Simulation summary

Calculations on LaCoSn₅ (P4/mmm) with PET-OMat-S (machine-learned potential) yield a G_VRH of 25.18 GPa, an E_VRH of 66.60 GPa, an elastic tensor component C11 of 87.14 GPa, an elastic tensor component C12 of 56.51 GPa, an elastic tensor component C13 of 41.60 GPa and an elastic tensor component C33 of 110.1 GPa. With PET-MAD-S 1.6+D3(BJ) (machine-learned potential), we obtain for Li6SbAs (P4/nmm) (2 + 2 superlattice) a G_VRH of 32.52 GPa, an E_VRH of 75.92 GPa, a Poisson's ratio (Voigt–Reuss–Hill average) of 0.167, a speed of sound (longitudinal, polycrystalline) of 5.002 km s⁻¹, a transverse elastic wave velocity in the polycrystal of 3.162 km s⁻¹ and a ΘD (elastic) of 418.1 K. With PET-OMat-S (machine-learned potential), we obtain for BaAl2S2Se2 (Cccm) a G_VRH of 17.58 GPa, an E_VRH of 43.85 GPa and a Poisson's ratio (Voigt–Reuss–Hill average) of 0.247. Calculations on HgMg₂ZnSeTe₃ (Amm2) with MACE-MPA-0 (machine-learned potential) yield a G_VRH of 14.70 GPa, an E_VRH of 39.00 GPa, a maximum phonon frequency at Γ (simulation cell) of 252.9 cm^-1, an alloy formation enthalpy from the Amm2 parent compounds HgZn₃SeTe₃ and HgMg₃SeTe₃ of 26.40 meV atom⁻¹, a Poisson's ratio (Voigt–Reuss–Hill average) of 0.326 and a speed of sound (longitudinal, polycrystalline) of 3.375 km s⁻¹. With r2SCAN meta-GGA, we obtain for Pd₂Pt₃Te (C2/m) a G_VRH of 31.55 GPa, an E_VRH of 89.53 GPa, a maximum phonon frequency at Γ (simulation cell) of 193.2 cm^-1, a Poisson's ratio (Voigt–Reuss–Hill average) of 0.419, a speed of sound (longitudinal, polycrystalline) of 3.805 km s⁻¹ and a transverse elastic wave velocity in the polycrystal of 1.421 km s⁻¹. Calculations on LaIn₃Cu₄O₈ (R3̄m) with PET-OMAD-S (machine-learned potential) yield a G_VRH of 25.39 GPa, an E_VRH of 71.02 GPa, an elastic tensor component C11 of 136.8 GPa, an elastic tensor component C12 of 74.82 GPa, an elastic tensor component C13 of 108.3 GPa and an elastic tensor component C33 of 296.4 GPa. With SevenNet-l3i5 (machine-learned potential), we obtain for Co₇RhNi₂ (P3m1) a G_VRH of 69.30 GPa, an E_VRH of 186.9 GPa, an elastic tensor component C11 of 309.6 GPa, an elastic tensor component C12 of 182.6 GPa, an elastic tensor component C13 of 128.0 GPa and an elastic tensor component C33 of 351.5 GPa. Calculations on AuGaO2 (R-3m) with MACE-MPA-0 (machine-learned potential) yield a G_VRH of 48.45 GPa, an E_VRH of 129.5 GPa, an elastic tensor component C11 of 181.5 GPa, an elastic tensor component C12 of 80.76 GPa, an elastic tensor component C13 of 90.44 GPa and an elastic tensor component C33 of 359.9 GPa. With DFT (PBEsol), we obtain for Cs₂SI₂Br₄ (I4/mmm) a G_VRH of 5.17 GPa, an E_VRH of 13.59 GPa, an elastic tensor component C11 of 21.61 GPa, an elastic tensor component C12 of 8.01 GPa and an elastic tensor component C13 of 11.30 GPa. Calculations on Sr₂YAuO₆ (Fm3̄m) with optPBE-vdW yield a G_VRH of 63.16 GPa, an E_VRH of 163.4 GPa, an elastic tensor component C11 of 287.3 GPa, an elastic tensor component C12 of 54.15 GPa and an elastic tensor component C44 of 40.83 GPa. With PET-OMat-S (machine-learned potential), we obtain for ZrMoN2 (P312) a G_VRH of 132.6 GPa, an E_VRH of 341.4 GPa, an elastic tensor component C11 of 378.7 GPa, an elastic tensor component C12 of 180.2 GPa, an elastic tensor component C13 of 187.0 GPa and an elastic tensor component C33 of 589.6 GPa. Calculations on OsP₄ (C222₁) with MACE-MPA-0 (machine-learned potential) yield a G_VRH of 100.4 GPa, an E_VRH of 251.1 GPa, a Poisson's ratio (Voigt–Reuss–Hill average) of 0.250, a speed of sound (longitudinal, polycrystalline) of 6.728 km s⁻¹, a transverse elastic wave velocity in the polycrystal of 3.883 km s⁻¹ and a ΘD (elastic) of 513.0 K. With PET-OMAD-S (machine-learned potential), we obtain for Al₃SbTe₂ (I4/mmm) a G_VRH of 32.64 GPa, an E_VRH of 83.58 GPa, an elastic tensor component C11 of 100.3 GPa, an elastic tensor component C12 of 52.70 GPa, an elastic tensor component C13 of 35.50 GPa and an elastic tensor component C33 of 123.2 GPa. With PET-MAD-S 1.6 (machine-learned potential), we obtain for InYS2 (Cmme) a G_VRH of 25.91 GPa, an E_VRH of 65.78 GPa, a Poisson's ratio (Voigt–Reuss–Hill average) of 0.269, a speed of sound (longitudinal, polycrystalline) of 4.111 km s⁻¹, a transverse elastic wave velocity in the polycrystal of 2.310 km s⁻¹ and a ΘD (elastic) of 269.5 K. With MACE-MPA-0 (machine-learned potential), we obtain for TiRu₂Ni (P4/mmm) a G_VRH of 75.14 GPa, an E_VRH of 200.2 GPa, an elastic tensor component C11 of 301.0 GPa, an elastic tensor component C12 of 169.9 GPa, an elastic tensor component C13 of 180.3 GPa and an elastic tensor component C33 of 194.6 GPa. With PET-OMat-S (machine-learned potential), we obtain for B₆PBi₃Sb₂ (P3m1) a G_VRH of 67.03 GPa, an E_VRH of 161.9 GPa, an elastic tensor component C11 of 187.0 GPa, an elastic tensor component C12 of 48.42 GPa, an elastic tensor component C13 of 37.19 GPa and an elastic tensor component C33 of 210.8 GPa.